Simulation summary

When orthorhombic Sr5Bi6NiO12Cl6 in Amm2 is calculated with r2SCAN+rVV10, the elastic shear modulus is 27 GPa and the Young's modulus of elasticity is 69 GPa. We ran r2SCAN+rVV10 on LiTmMgS3 in Imm2 and found that its elastic shear modulus is 48 GPa and its Young's modulus of elasticity is 116 GPa. When YCrSi2 in Cmcm is calculated with r2SCAN, the elastic shear modulus is 66.4 GPa, the Young's modulus of elasticity is 163 GPa, the Poisson's ratio is 0.23, the crystallographic density Dx is 4.62 g cm⁻³, the incompressibility K is 97.6 GPa and the universal anisotropy index A^U is 0.19. When tetragonal FeIn(AsO4)2 in I-4m2 is calculated with r2SCAN+U, the elastic shear modulus is 64.3 GPa, the Young's modulus of elasticity is 170 GPa, the Poisson's ratio is 0.32, the crystallographic density Dx is 5.42 g cm⁻³, the incompressibility K is 155 GPa and the universal anisotropy index A^U is 0.76. When rhombohedral BaCaRhGa in R3m is calculated with r2SCAN+rVV10, the elastic shear modulus is 7.1 GPa, the Young's modulus of elasticity is 19.5 GPa, the Poisson's ratio is 0.38, the crystallographic density Dx is 4.54 g cm⁻³, the incompressibility K is 23.8 GPa and the universal anisotropy index A^U is 2.7. We ran r2SCAN on SrWO2N in P1 and found that its elastic shear modulus is 115 GPa, its Young's modulus of elasticity is 290 GPa, its Poisson's ratio is 0.26, its crystallographic density Dx is 8.37 g cm⁻³, its incompressibility K is 204 GPa and its universal anisotropy index A^U is 0.13. We ran r2SCAN on cubic Ni2VGa in Fm-3m and found that its elastic shear modulus is 47.5 GPa, its Young's modulus of elasticity is 132 GPa, its Poisson's ratio is 0.39, its crystallographic density Dx is 8.36 g cm⁻³, its incompressibility K is 206 GPa and its universal anisotropy index A^U is 15. We ran r2SCAN on monoclinic ZnAs2 and found that its elastic shear modulus is 35 GPa and its Young's modulus of elasticity is 87 GPa.